Simulation summary

* trigonal YGaN2 in P3m1: DFT-LDA average electron effective mass 0.23 mₑ
* Sn3Se2S2 in C2/m: r2SCAN+rVV10 average electron effective mass 0.36 mₑ
* monoclinic Tl3Np2TiS6 in C2/m: r2SCAN meta-GGA average electron effective mass 1.00 mₑ
* orthorhombic MgCdZnS3 in Imm2: r2SCAN meta-GGA average electron effective mass 0.21 mₑ
* rhombohedral Ga2Al3P2Sb3 in R3m: HSE06 hybrid DFT average electron effective mass 0.20 mₑ
* rhombohedral LiPmTe2 in R-3m: r2SCAN+rVV10 average electron effective mass 0.38 mₑ
* Na4Ga3Ge3O12I sodalite: r2SCAN meta-GGA average electron effective mass 0.43 mₑ
* triclinic P2S7 in P-1: r2SCAN+rVV10 average electron effective mass 1.70 mₑ
* monoclinic Na3LiCe2O6 in C2/m: r2SCAN meta-GGA average electron effective mass 22.00 mₑ
* Ba2CuO2Br in R-3m: r2SCAN+rVV10 average electron effective mass 1.10 mₑ
* monoclinic InAl2Ga4P4Sb3 in Cm: r2SCAN meta-GGA average electron effective mass 0.28 mₑ
* monoclinic GeSi2Se6 in C2/c: r2SCAN+rVV10 average electron effective mass 0.60 mₑ
* orthorhombic GaAlPSb in P2221: DFT (PBEsol) average electron effective mass 0.10 mₑ
* monoclinic Rb2PbCd2S4 in C2/m: HISS (remark: doubtful) average electron effective mass 0.48 mₑ
* trigonal BaRhV2O8 in P-3: r2SCAN meta-GGA average electron effective mass 21.00 mₑ
* tetragonal Cs2TeF4Cl2 in I4/mmm: DFT (PBEsol) (remark: doubtful) average electron effective mass 1.78 mₑ
* rhombohedral Mg2CdZn2S5 in R3m: r2SCAN meta-GGA average electron effective mass 0.22 mₑ
* C22H8NiO6S12 in P21/c, at 3 GPa: r2SCAN+D3(BJ) (remark: doubtful: two programs disagree under rVV10) average electron effective mass 1.87 mₑ
* Tl2Al2O(PO4)2 in P-1: r2SCAN meta-GGA average electron effective mass 1.40 mₑ
* trigonal Mg2Be4S3Se3 in P3m1: HISS+SOC average electron effective mass 0.68 mₑ
* orthorhombic Th2O(PO4)2 in Cmce: r2SCAN meta-GGA average electron effective mass 4.20 mₑ
* rhombohedral K7US6 in R3: r2SCAN+rVV10 average electron effective mass 8.00 mₑ
* monoclinic Ca2GeS4 in P21/m: r2SCAN meta-GGA average electron effective mass 0.73 mₑ
* rhombohedral PbSn3Br8 in R-3m: r2SCAN+rVV10 average electron effective mass 0.48 mₑ
* rhombohedral MgCdZn5O7 in R3m: DFT (PBEsol) average electron effective mass 0.13 mₑ
* trigonal RbRuAsO6 in P312: r2SCAN meta-GGA average electron effective mass 2.90 mₑ
* Na4Tb3BiS8 in R-3m: r2SCAN meta-GGA average electron effective mass 0.70 mₑ
* monoclinic Na3Sc2TcO6 in C2/m: r2SCAN meta-GGA average electron effective mass 5.60 mₑ
* trigonal RbCdYBr6 in P312: r2SCAN-L average electron effective mass 0.66 mₑ
* rhombohedral Li2AgScBr6 in R3: r2SCAN+rVV10 average electron effective mass 2.30 mₑ
* CsReF8 in P4/nmm: r2SCAN meta-GGA average electron effective mass 15.00 mₑ
* monoclinic ScBr3 in C2/m: r2SCAN+rVV10 average electron effective mass 1.90 mₑ